Simulation summary

compound  symmetry  theory  remark  result
ScOs2O6  P21/m  r2SCAN  the magnetic order is undecided  largest site-resolved magnetic moment 0.11 μB; μ0M 0.06 T; Fermi-level spin polarization magnitude 38 %; energetic preference for ferromagnetism over the lowest-lying alternative ordering 2 meV per magnetic atom
tetragonal LiFeIr2  P4/mmm  r2SCAN  -  largest site-resolved magnetic moment 3.04 μB; μ0M 0.00 T; Fermi-level spin polarization magnitude 0.0 %; energetic preference for ferromagnetism over the lowest-lying alternative ordering -91 meV per magnetic atom
orthorhombic FeCrI2F2  Pmna  r²SCAN+U  -  largest site-resolved magnetic moment 3.38 μB; μ0M 0.00 T; energetic preference for ferromagnetism over the lowest-lying alternative ordering -11 meV per magnetic atom
triclinic RbCuFeF6  P1  r²SCAN+rVV10  -  largest site-resolved magnetic moment 3.95 μB; μ0M 0.00 T; energetic preference for ferromagnetism over the lowest-lying alternative ordering -54 meV per magnetic atom
orthorhombic TaCoAs  Pnma  r2SCAN  -  largest site-resolved magnetic moment 0.80 μB; μ0M 0.22 T; Fermi-level spin polarization magnitude 6 %
triclinic Cu3NiO4  P-1  r2SCAN  -  largest site-resolved magnetic moment 1.55 μB; μ0M 0.15 T
tetragonal EuBiSe2F  P4/nmm  r2SCAN  -  largest site-resolved magnetic moment 6.61 μB; μ0M 0.65 T; Fermi-level spin polarization magnitude 81 %; energetic preference for ferromagnetism over the lowest-lying alternative ordering 0.0 meV per magnetic atom
orthorhombic MgV2O5  Cmcm  r2SCAN  -  largest site-resolved magnetic moment 0.69 μB; μ0M 0.00 T; energetic preference for ferromagnetism over the lowest-lying alternative ordering -5 meV per magnetic atom